Computed values

orthorhombic GaPd$_5$Mn$_2$ in Pbam, #55 was studied in DFT-r2SCAN, where its absolute value of eQV_zz/h at the gallium nucleus equals 17.0 MHz and its highest pure quadrupole resonance frequency of gallium equals 8.55 MHz. Within DFT-r2SCAN, trigonal RhNaSe$_2$ in P-3m1, #164 is found to have a distance to the convex hull of 0.0 meV per atom, a cohesive energy E$_c$ of 3.75 eV atom⁻¹ and a density of 5.77 g/cm3. Within r²SCAN+rVV10, monoclinic Pa$_2$Tl$_3$RbSe$_6$ in C2/m, #12 is found to have a Rb 4p PDOS per atom integrated over occupied states of 6.0, a mean energy of the filled rubidium 4p states measured from the valence band edge of -11.21 eV, a Tl 6s PDOS per atom integrated over occupied states of 1.9, a mean energy of the filled thallium 6s states measured from the valence band edge of -5.43 eV, a Tl 6p PDOS per atom integrated over occupied states of 0.9 and a Pa 6d PDOS per atom integrated over occupied states of 2.4. Within HSE06+SOC, conduction electrons in Gd2S3-type Y$_2$O$_3$ is found to have a 900 K Seebeck coefficient when doped to 1e+18 carriers per cubic centimeter of -582 μV K⁻¹, a 900 K Seebeck coefficient when doped to 1e+19 carriers per cubic centimeter of -385 μV K⁻¹, a 900 K Seebeck coefficient when doped to 1e+20 carriers per cubic centimeter of -196 μV K⁻¹ and a 900 K Seebeck coefficient when doped to 1e+21 carriers per cubic centimeter of -57 μV K⁻¹. Within DFT-r2SCAN, hexagonal Al$_3$CuTi$_3$Ge$_2$ in P-62m, #189 is found to have a reflectivity at 450 nm of 49 %, a reflectivity at 550 nm of 48 %, a reflectivity at 633 nm of 53 % and a reflectivity at 650 nm of 54 %. chalcopyrite ZnSiSb$_2$ (temperature: 300, mass of: Zn, mass: 112.4) was studied in Boltzmann equation in r²SCAN+rVV10, with Zn's mass set to 112.4, where its Tr(κ$_{ph}$)/3 at T = 300 K from the phonon Boltzmann equation at the r2SCAN level, with one atomic species assigned a different mass equals 12.28 W/(m K), its largest principal value of the r2SCAN BTE lattice thermal conductivity tensor at 300 K with the mass of one element artificially altered equals 12.57 W/(m K), its minimum over directions of the lattice thermal conductivity κ$_l$ at 300 K from r2SCAN Boltzmann transport with mass substitution on one element equals 11.70 W/(m K), its κ$_L$,max/κ$_L$,min at 300 K (r²SCAN, BTE, mass of one element modified) equals 1.07, its isotopically pure average lattice thermal conductivity at 300 K (r2SCAN, BTE, one element's mass changed) equals 12.75 W/(m K) and its mean phonon Γ/ω at 300 K (r2SCAN BTE, atomic mass of one species altered) equals 0.60 %. The (11-21) surface of ZrTi3Ta16N24 in P312 was studied in DFT-r2SCAN, where its surface energy γ equals 2.51 J/m2. orthorhombic Cu$_2$CaO$_3$ in Cmmm, #65 was studied in DFT-r2SCAN, where its stiffness matrix element C$_{44}$ equals 15.5 GPa, its stiffness matrix element C$_{55}$ equals 20.4 GPa and its stiffness matrix element C$_{66}$ equals 124 GPa. triclinic TiZnSb$_2$O$_6$ in P1, #1 was studied in r²SCAN+rVV10, where its magnetization M equals 0.00 μ_B/atom. Within DFT-r2SCAN, tetragonal Ga$_5$ZnY$_2$ in I4mm, #107 is found to have an avg. Im ε$_{inter}$ for λ from 800 to 2500 nm of 48. The neutral arsenic vacancy (site 3 of 5) in orthorhombic Al$_5$GaPAs$_5$ in Pmm2, #25 (supercell of 24 atoms) was studied in DFT-HSE06, where its computed width of the largest electronic gap close to E$_F$ equals 0.920 eV and its computed energy gap between occupied and unoccupied states equals 0.000 eV. The neutral rubidium vacancy in tetragonal Mn$_2$Rb$_3$Cl$_7$ in I4/mmm, #139 (4e site (0, 0, 0.18), under Rb-rich conditions) was studied in r²SCAN+U+rVV10, where its net moment change equals 1 μ_B.